formula; symmetry; theory; maximum n⁷p²/(ρv) for Brillouin scattering [10⁻⁹ m² s/kg]; orientation-averaged dn/dp [10⁻³ per GPa]; highest photoelastic stress coefficient [per TPa]; highest AO figure of merit for longitudinal acoustic waves [10⁻¹⁵ s³/kg]
KCu2TaSe4; Ama2; r2SCAN+rVV10; 1731; 55.91; 34.6; 183.37
Cs4TeS5; Pmn21; r2SCAN+rVV10; 3734.3; 87.88; 77.3; 256.47
TlLaP2Se6; P21/c; r2SCAN+rVV10; 3237; 65.08; 40.7; 271.03
Ba2 Bi1 Nd1 O6; C2/m, No. 12; DFT (r2SCAN); 32.1; -1.86; 19.72; 1.14
Cd1 Rb2 Sn1 Te4; I-42m, No. 121; r2SCAN+rVV10; 2092; 72.68; 74.59; 160.84